Calculated properties

## Mg4Nb2O9 (#165)
a calculation of effective masses (r2SCAN on HSE06's structure, without spin-orbit coupling) results
magnitude of the exchange splitting of the conduction band edge: 0.00 eV
energy separation to the next conduction band at the CBM: 0.50 eV
smallest energy separation to the next band among states near the valence band maximum: 0.00 eV
hole effective mass in the lightest direction: 2.63 m_0
effective hole mass mh* along the direction of largest mass: 7.55 m_0
absolute VBM offset between spin channels: 0.00 eV